DFT results

Calculations on the Sb2S2O bilayer with r²SCAN+rVV10 yield a work of adhesion of 0.359 J/m², a shear stiffness of 20.4 GPa/nm and an interlayer distance between facing atomic planes of 2.031 Å.

With r²SCAN+rVV10, we obtain for orthorhombic hafnium monosilicide (110) grown on tetragonal Ba2ZrO4(001) (remark: this method failed a lab check: work of separation) an interfacial work of separation of 1.29 J/m².

With r²SCAN+rVV10, we obtain for cubic germanium(100) grown on tetragonal zinc germanium arsenide (100), lattice match 2 an interfacial work of separation of 1.37 J/m², a shortest interatomic distance across the interface of 2.45 Å and an interface dipole Δ of -0.24 eV.

Calculations on tetragonal PaAs2(001) grown on orthorhombic Bi2TeO5(100) with r²SCAN+rVV10 (remark: this method failed a lab check: work of separation) yield an interfacial work of separation of 0.762 J/m².

With r²SCAN+rVV10, we obtain for ζ-Fe2N-type divanadium carbide (110) grown on monoclinic Nb2Se(001) an interfacial work of separation of 2.84 J/m², a shortest interatomic distance across the interface of 2.21 Å and a ΔΦ (V2C relative to Nb2Se) of -0.407 eV.

Calculations on bixbyite dysprosium oxide (110) grown on tetragonal AlInAs2(112) [zincblende (110)] with r²SCAN+rVV10 yield an interfacial work of separation of 0.888 J/m², a shortest interatomic distance across the interface of 1.77 Å and an interface dipole Δ of -1.84 eV.

Calculations on hexagonal lanthanum(0001) grown on triclinic Fe3Al2Si3(001) with r²SCAN+rVV10 (remark: this method failed a lab check: work of separation) yield an interfacial work of separation of 3.27 J/m².

Calculations on P6/mmm MgB2(0001) on P-6m2 NbN(10-11), fit 4 with r²SCAN+rVV10 yield an interfacial work of separation of 4.88 J/m², a shortest interatomic distance across the interface of 2.28 Å and a ΔΦ (MgB2 relative to NbN) of 2.16 eV.

With r²SCAN+rVV10, we obtain for TiAl3-type NbGa3(001) grown on hexagonal Zr5Si3(10-10) an interfacial work of separation of 3.62 J/m², a shortest interatomic distance across the interface of 2.75 Å and a ΔΦ (NbGa3 relative to Zr5Si3) of 1.08 eV.

Calculations on monoclinic alumina(100) grown on cubic indium antimonide (100) with r²SCAN+rVV10 yield an interfacial work of separation of 0.32 J/m², a shortest interatomic distance across the interface of 2.57 Å and an interface dipole Δ of -0.76 eV.

Calculations on P4/nmm CaHI(001) on Pa-3 SrN2O6(100) with r²SCAN+rVV10 yield an interfacial work of separation of 0.151 J/m², a shortest interatomic distance across the interface of 3.43 Å and an interface dipole Δ of -0.0335 eV.

With r²SCAN+rVV10, we obtain for P63/mmc Sr(10-10) on P21/m Ir4Si5(10-1) an interfacial work of separation of 2.28 J/m², a shortest interatomic distance across the interface of 2.87 Å and a ΔΦ (Sr relative to Ir4Si5) of -2.04 eV.